Calculated properties

## Pb4Bi2O7 (space group Fmm2, no. 42)
r²SCAN+rVV10 results
mass per unit volume: 9.01 g/cm3
formation energy with respect to competing phases: 69 meV/atom
atomization energy per atom: 4.11 eV atom⁻¹

## Y2O2Te (space group I4/mmm)
hybrid DFT (HSE06) results
theoretical Eg: 1.65 eV

## Tl2Cu2ZrTe4 (space group P42/mcm)
DFT (r2SCAN) results
magnetization M: 0.00 Bohr magnetons per atom

## Al2O(CN2)2 (space group P6_3/mmc, no. 194)
DFT (r2SCAN) results
E_form: -0.96 eV atom⁻¹

## La2YMnO6 (space group P2_1/c, no. 14)
r²SCAN+rVV10 results
remark: the magnetic order is undecided
maximum local moment m_max: 3.26 μB
magnetisation μ0M: 0.34 T
energy of the lowest non-ferromagnetic order relative to the ferromagnetic state: 0.1 meV per magnetic atom

## YOCl (yttrium oxychloride) (space group Pmmn, no. 59)
optB86b-vdW results
theoretical band gap of the free-standing monolayer: 5.23 eV

## Cu2BeO3 (space group Cmc2_1, no. 36)
DFT (r2SCAN) results
maximum local moment m_max: 0.65 μB
magnetisation μ0M: 0.41 T
magnitude of the spin polarization at the Fermi level: 100 %
energy of the lowest non-ferromagnetic order relative to the ferromagnetic state: 43 meV per magnetic atom

## Mn3InC (space group Pm-3m, no. 221)
DFT-PBEsol results
E_form: 0.01 eV atom⁻¹